{"formula": "tetragonal YRhPtSi2", "sg": "P4/nmm", "xc": "r2SCAN", "volume of the conventional unit cell [Å³]": 167.3, "number of formula units Z": 2, "volume per atom [Å³]": 16.73}
{"formula": "trigonal cesium hexabromopalladate(IV)", "sg": "P-3m1", "xc": "rev-vdW-DF2", "volume of the conventional unit cell (Z = 1) [Å³]": 299.1}
{"formula": "trigonal Ti3Ni2Cu", "sg": "P-3m1", "xc": "EAM (force field)", "volume of the conventional unit cell (Z = 1) [Å³]": 85.95}
{"formula": "tetragonal W5As4", "sg": "I4/m", "xc": "r2SCAN", "volume of the conventional unit cell (18 atoms) [Å³]": 304.9}
{"formula": "rock salt barium telluride", "xc": "r²SCAN+rVV10", "volume of the conventional unit cell (Z = 4) [Å³]": 345.3}
{"formula": "tetragonal tribarium silicate", "sg": "I4/mcm", "xc": "HSE06", "volume of the conventional unit cell [Å³]": 599.1, "number of atoms in the cell": 36}
{"formula": "monoclinic Li2ZnGeSe2S2", "sg": "Pc", "xc": "r²SCAN+rVV10", "volume of the conventional unit cell [Å³]": 341.6, "number of atoms in the cell": 16, "volume per atom [Å³]": 21.35}
{"formula": "wurtzite MgO", "sg": "P63mc", "xc": "SCAN", "volume of the conventional unit cell (Z = 2) [Å³]": 46.61}
{"formula": "tetragonal AuMgCu2", "sg": "P4/mmm", "xc": "OFR2", "volume of the conventional unit cell (Z = 1) [Å³]": 56.48}
{"formula": "rhombohedral Li2ScVRh4", "sg": "R-3m", "xc": "PBE", "volume of the conventional unit cell (hexagonal axes, Z = 3) [Å³]": 335.6, "volume per atom [Å³]": 13.98}
{"formula": "rhombohedral cadmium sulfide", "sg": "R3m", "xc": "r2SCAN", "volume of the conventional unit cell (hexagonal axes) [Å³]": 764.0, "number of formula units Z": 15}
{"formula": "hexagonal AuBi", "sg": "P63/mmc", "xc": "HSEsol", "volume of the conventional unit cell (4 atoms) [Å³]": 98.86}
{"formula": "tetragonal rubidium indium diselenide", "sg": "I4/mcm", "xc": "r²SCAN+rVV10", "volume of the conventional unit cell [Å³]": 478.7, "number of formula units Z": 4}
{"formula": "rhombohedral EuNdCo17", "sg": "R3m", "xc": "PBE+U", "volume of the conventional unit cell (hexagonal axes) [Å³]": 739.9, "number of formula units Z": 3}
{"formula": "monoclinic HfZrGe2O8", "sg": "P2", "xc": "MACE-MPA-0 (machine-learned potential)", "volume of the conventional unit cell [Å³]": 132.7, "number of atoms in the cell": 12, "volume per atom [Å³]": 11.06}
{"formula": "trigonal MgZnGeSeBrCl3", "sg": "P3m1", "xc": "r2SCAN", "volume of the conventional unit cell (Z = 1) [Å³]": 202.9, "volume per atom [Å³]": 25.36}
{"formula": "Cu2MnO4", "sg": "Imma", "xc": "PBE+U", "volume of the conventional unit cell (28 atoms) [Å³]": 351.4, "volume per atom [Å³]": 12.55}
{"formula": "IrCo4Ni", "sg": "C2", "xc": "PBEsol", "volume of the conventional unit cell [Å³]": 133.0, "number of formula units Z": 2}
{"formula": "Si3Ge3N8", "sg": "R-3m", "xc": "r2SCAN", "volume of the conventional unit cell (hexagonal axes, 42 atoms) [Å³]": 380.8, "volume per atom [Å³]": 9.066}
{"formula": "In3Al3SiS8", "sg": "P222", "xc": "r²SCAN+rVV10", "volume of the conventional unit cell [Å³]": 351.0, "number of formula units Z": 1, "volume per atom [Å³]": 23.40}
{"formula": "orthorhombic NbRhCo2Ni2", "sg": "Imm2", "xc": "LDA", "remark": "doubtful", "volume of the conventional unit cell [Å³]": 137.9, "number of atoms in the cell": 12}
{"formula": "orthorhombic Nd2CuSn6", "sg": "Cmmm", "xc": "r2SCAN", "volume of the conventional unit cell [Å³]": 466.4, "number of formula units Z": 2}
{"formula": "tetragonal IrIn2", "sg": "I4/mcm", "xc": "PET-MAD-S 1.6 (machine-learned potential)", "volume of the conventional unit cell [Å³]": 239.8, "number of atoms in the cell": 12}
{"formula": "monoclinic In7AlP6Sb2", "sg": "Pm", "xc": "BLYP", "volume of the conventional unit cell (16 atoms) [Å³]": 479.5}